Computed values

DFT (r2SCAN) run on Ir1 Li4 O6 Zr1 (C2, No. 5) finished: CBM effective mass = 8.30 mₑ
DFT (LDA) run on K2 O4 Te1 (I-42m, No. 121) finished: CBM effective mass = 0.75 mₑ
DFT (r2SCAN) run on Li3SrP2 (C2/m) finished: CBM effective mass = 0.62 mₑ
DFT (r2SCAN) run on KNd(SO4)2 (P21/c) finished: CBM effective mass = 15.00 mₑ